According to r2SCAN+U, BaNiO2 [#63] has a conventional cell volume (Z = 4) of 251.2 Å³.
At the PET-OMat-S (machine-learned potential) level, ZrPtZn [#189] shows a conventional cell volume of 159.0 Å³ and a number of formula units Z of 3.
According to r2SCAN+rVV10, ScMg2BTe [P4/mmm] has a conventional cell volume of 98.10 Å³ and a number of formula units Z of 1.
At the LDA level, LaYSc2Ge2O10 [C2] shows a conventional cell volume (32 atoms) of 398.9 Å³ and a volume per atom of 12.47 Å³.